formula	space group	theory	remark	Pugh ratio (K/G)	longitudinal sound velocity [km s⁻¹]	shear-wave speed cs [km s⁻¹]	mean sound velocity vm [km s⁻¹]	Debye temperature TD [K]	lower limit of lattice thermal conductivity [W m-1 K-1]
BaAu2(SO4)4	C2/m	r2SCAN meta-GGA	-	1.35	3.02	1.84	2.04	238	0.58
C12H6N18ORb2	C2/c	r2SCAN+rVV10	-	2.89	3.87	1.88	2.11	269	0.78
Cu3Ag	P2_1/m	r2SCAN meta-GGA	metallic, and in good metals electrons carry most of the heat	4.86	4.30	1.73	1.96	248	0.78
Sr2CaPd	Pnma	r2SCAN meta-GGA	metallic, and in good metals electrons carry most of the heat	2.11	3.21	1.73	1.93	173	0.34